Computed values

## Zr₄Te₅S₃ (Cm, No. 8)
rev-vdW-DF2 results
unit cell volume: 679.0 Å³
number of formula units Z: 2

## SnMgO₂ (Pm, No. 6)
DFT-PBE results
unit cell volume (12 atoms): 205.7 Å³
volume per atom: 17.14 Å³

## Ti5HfCN5 (P3m1)
DFT (r2SCAN) results
unit cell volume: 119.6 Å³
number of atoms in the cell: 12
volume per atom: 9.964 Å³

## Nb₄Ti₃Mo₂ (P-3m1, No. 164)
HISS results
volume of the conventional unit cell (Z = 1): 152.9 Å³
volume per atom: 16.98 Å³

## InGaAs₂ (Pmn2₁, No. 31)
PET-OMat-S (machine-learned potential) results
cell volume: 212.8 Å³
number of formula units Z: 2
volume per atom: 26.61 Å³

## Pd₅CuGa₆ (Cmmm, No. 65)
PET-OMat-S (machine-learned potential) results
unit cell volume (24 atoms): 359.3 Å³

## VWNi6 (P4/mmm)
DFT (r2SCAN) results
cell volume: 89.68 Å³
number of formula units Z: 1
volume per atom: 11.21 Å³

## YLu₃Zr₂P₆ (Amm2, No. 38)
DFT (r2SCAN) results
unit cell volume (Z = 2): 486.6 Å³

## Rb₄Nb₁₉O₄₉ (Immm, No. 71)
DFT (r2SCAN) results
volume of the unit cell: 2203 Å³
number of atoms in the cell: 144

## Mg5Te4Se (P3m1)
r2SCAN+rVV10 results
conventional cell volume (20 atoms): 637.2 Å³
volume per atom: 31.86 Å³

## CsMn2P2 (I4/mmm)
DFT (r2SCAN) results
unit cell volume (Z = 2): 243.5 Å³
volume per atom: 24.35 Å³

## LiFeSiO₄ (I-4, No. 82)
r2SCAN+rVV10 results
unit-cell volume (Z = 2): 167.3 Å³
volume per atom: 11.95 Å³

## CuGe2As3 (Cc)
SOGGA results
volume of the unit cell: 518.0 Å³
number of formula units Z: 4

## TlTeO₂F (Cm, No. 8)
DFT (r2SCAN) results
cell volume V: 201.7 Å³
number of formula units Z: 2

## Heusler Cu2ZrAl (Fm-3m)
DFT-PBE results
unit cell volume: 244.2 Å³
number of atoms in the cell: 16

## Mg2KAlTe4 (I-42m)
SevenNet-0 (machine-learned potential) results
remark: doubtful: it relaxed to a cell whose proportions differ from the given one's by over 8%
cell volume V (16 atoms): 578.3 Å³